TlYS₂ (space group R-3m); HSE06@PBE; calculated lowest direct band-gap energy E_dir 3.248 eV
Co₂CrCl₆ (space group Pnnm); a study of an altermagnet's splitting in HSE06 (with r²SCAN+U+rVV10's k-mesh correction) (remark: from a coarse k-mesh); average altermagnetic spin splitting (HSE06) 0.138 eV
HfSiTe₄ (space group Cmc2₁); r²SCAN+rVV10 with independent particles and r²SCAN+rVV10's gap; electronic contribution to the relative permittivity at the independent-particle level 14.00; polarization-dependent absorption edge shift 0.15 eV
Cs₃HgBr₅ (space group I4/mcm); r²SCAN+rVV10; ρ 4.72 g/cm^3; energy relative to the most stable decomposition products -2 meV atom⁻¹; cohesive energy 2.74 eV atom⁻¹
Cs2CaMgCl6 (space group Fm-3m); r²SCAN+rVV10; centre of gravity of the occupied Cs p-orbital PDOS -5.76 eV
NO2 (space group Im-3); r²SCAN+D4; ρ 1.44 g/cm^3; energy relative to the most stable decomposition products 34 meV atom⁻¹ [experiment: NO2 (solid, Im-3): density 1.979 g/cm³ (78 K)]
A15 Mo₃Ga; r²SCAN+SOC; DOS within ~0.2 eV of EF 0.443 states/eV per atom
YAlN2 (space group P3m1); DFT-PBEsol; zero-frequency electronic refractive index (directional average) 2.501; double refraction (ne − no) -0.136